OFR2 gives tetragonal YScCd (I4mm) a unit cell volume (Z = 2) of 150.7 Å³ and a volume per atom of 25.11 Å³. DFT-r2SCAN gives Mn3Cu4Te (Amm2) a unit cell volume of 234.2 Å³ and a number of atoms in the cell of 16. DFT-r2SCAN predicts that tetragonal Na$_5$(CN$_2$)$_2$(N$_3$) (I4/mmm) has a unit cell volume of 366.0 Å³ and a number of atoms in the cell of 28. DFT-r2SCAN predicts that monoclinic Hf$_2$N$_2$Te (C2/c) has a unit cell volume (Z = 4) of 375.4 Å³. DFT-PBEsol predicts that double perovskite La$_2$ZnTiO$_6$ has a unit cell volume (Z = 2) of 243.4 Å³. PET-MAD-S 1.6 (machine-learned potential) predicts that rhombohedral CsAgF$_2$ (R$\bar{3}$m) has a unit cell volume (hexagonal axes) of 234.8 Å³, a number of formula units Z of 3 and a volume per atom of 19.57 Å³. DFT-HSE06 predicts that tetragonal MnGa$_2$SnN$_4$ (I$\bar{4}$2m) has a unit cell volume (Z = 2) of 202.9 Å³. PET-MAD-S 1.6 (machine-learned potential) gives tetragonal TaVW$_4$Mo$_2$ (P$\bar{4}$m2) a unit cell volume (8 atoms) of 126.6 Å³. r2SCAN+rVV10 gives monoclinic Cs$_2$CdO$_2$ (C2/m) a unit cell volume (20 atoms) of 524.6 Å³ and a volume per atom of 26.23 Å³. DFT-r2SCAN gives tetragonal Eu$_2$BrClF$_2$ (P4mm) a unit cell volume (6 atoms) of 123.2 Å³ and a volume per atom of 20.54 Å³. DFT-PBEsol gives SnPbS2 (P4/mmm) a unit cell volume of 98.96 Å³ and a number of atoms in the cell of 4. r2SCAN+rVV10 predicts that triclinic C$_6$H$_{12}$Li$_2$O$_{12}$S$_2$ (P$\bar{1}$) has a unit cell volume of 299.9 Å³ and a number of formula units Z of 1.